Simulation summary

Ga4AsBi3 (R3m) by DFT (PBEsol) → formation energy 0.01 eV per atom
KSrP (R-3m) by DFT (LDA) (remark: doubtful: it includes the strain energy of another functional's geometry) → formation energy -0.67 eV per atom
CeTe3 (Cmcm) by DFT (LDA) → formation energy -0.95 eV per atom
Sr2Ag3 (Cmcm) by DFT (r2SCAN) → formation energy -0.27 eV per atom